We ran r²SCAN shifted to the HSE06 gap on SrF3 [Cmcm] and found that its onset of direct absorption at 1 per μm is 3.34 eV, its theoretical onset above band gap is 0.00 eV, its onset of direct absorption at 10 per μm is 3.34 eV, its direct absorption at 589 nm is 0.00 per μm and its efficiency of an ideal solar cell 0.5 μm thick by direct absorption is 2.1 %.
When Fe4 Ta1 [I4/m, #87] is calculated with r²SCAN, the site moments (Ta) is -0.60 μB and the site moments (Fe) is 2.51 μB.
We ran r²SCAN+U on Ac3 Ce1 K4 O8 [R3̄m, #166] and found that its theoretical band gap is 1.3 eV.
We ran r²SCAN on Co1 Pt2 [Cmcm, #63] and found that its formation energy is 0.0 eV per atom.
We ran r²SCAN with HSE06 band edges on HfRh₃ in contact with AlP(001) (remark: this method failed its lab check) and found that its electron barrier is 0.73 eV and its hole barrier is 1.53 eV.
When a neutral Al-site vacancy in Al1 N1 Ti2 [P6₃/mmc, #194] (aluminum chemical potential at its upper limit) is calculated with r²SCAN, the unrelaxed formation energy is 3.31 eV.
We ran r²SCAN on Ge1 Ru2 Si1 Y1 [I4mm, #107] and found that its reflectance (450 nm) is 38 %, its reflectance (550 nm) is 46 %, its reflectance (633 nm) is 47 % and its reflectance (650 nm) is 47 %.
When a Fe2 O5 Rb4(101̄) slab [C2/c, #15] (outermost layer Rb, subsurface half a plane of O and Rb₂Fe₂O₃, from the bulk band edges) is calculated with HSE, the surface electron affinity is 0.2 eV.